Computed values

monoclinic Eu4AmO10B3 (No. 8) by r2SCAN → local magnetic moment on Am 5.82 μB
cubic RhPuH3 (No. 221) by r2SCAN → local magnetic moment on Pu 4.87 μB, local magnetic moment on Rh 0.03 μB
cubic VNaRb2Br6 (No. 225) by r²SCAN+U+rVV10 → local magnetic moment on V 1.84 μB
monoclinic GaZn2Fe6 (No. 12) by r2SCAN → local magnetic moment on Zn -0.09 μB, local magnetic moment on Ga -0.11 μB
monoclinic TaCr2Te6 (No. 12) by r²SCAN+rVV10 → local magnetic moment on Cr 3.01 μB, local magnetic moment on Ta 0.12 μB
CuMg31O32 (Pm-3m) by r2SCAN → local magnetic moment on Cu 0.69 μB
orthorhombic Ir3Ni3Ti2 (No. 47) by r2SCAN → local magnetic moment on Ti -0.06 μB
triclinic V2TiMnO6 (No. 1) by r²SCAN+U → local magnetic moment on Mn 4.07 μB
thiospinel V2CuS4 by r2SCAN → local magnetic moment on Cu -0.12 μB, local magnetic moment on V 1.47 μB, local magnetic moment on S -0.08 μB
cubic Co2TiSc (No. 225) by r2SCAN → local magnetic moment on Sc -0.26 μB, local magnetic moment on Ti -0.54 μB, local magnetic moment on Co 1.29 μB
trigonal NiRbCs2Br6 (No. 164) by r²SCAN+U+rVV10 → local magnetic moment on Ni 1.45 μB, local magnetic moment on Br -0.06 μB
monoclinic Na2MnCO7P (No. 11) by r²SCAN+U → local magnetic moment on Mn 3.44 μB
rhombohedral UHSBr (No. 160) by r²SCAN+rVV10 → local magnetic moment on U 1.63 μB, local magnetic moment on S -0.07 μB, local magnetic moment on Br -0.04 μB
orthorhombic EuBaNaSi3O9 (No. 19) by r2SCAN → local magnetic moment on Eu 5.93 μB
tetragonal InMgCu2S4 (No. 121) by r2SCAN → local magnetic moment on Cu 0.14 μB, local magnetic moment on S 0.04 μB
cubic Rh2Cm2O7 (No. 227) by r2SCAN → local magnetic moment on Rh -0.47 μB, μCm 6.20 μB
CaLaMg (P4/nmm) by r2SCAN → local magnetic moment on La 0.15 μB, local magnetic moment on Mg -0.04 μB
cubic GaCo7 (No. 225) by r2SCAN → local magnetic moment on Ga -0.05 μB
Li5VO4F (Cc) by r²SCAN+U → local magnetic moment on V 0.72 μB
trigonal UHg3F6 (No. 162) by r²SCAN+rVV10 → local magnetic moment on U 0.87 μB
trigonal TaHfC (No. 156) by r2SCAN → local magnetic moment on Hf 0.04 μB, local magnetic moment on Ta 0.06 μB
monoclinic CoFe5 (No. 10) by r2SCAN → local magnetic moment on Co 1.99 μB
cubic InIrRhHf (No. 216) by r2SCAN → local magnetic moment on Rh 0.26 μB, local magnetic moment on Ir 0.15 μB
Zr4Co3Rh (R-3m) by r2SCAN → local magnetic moment on Rh 0.31 μB
hexagonal PtNi6Co (No. 187) by r2SCAN → local magnetic moment on Co 2.12 μB, local magnetic moment on Pt 0.37 μB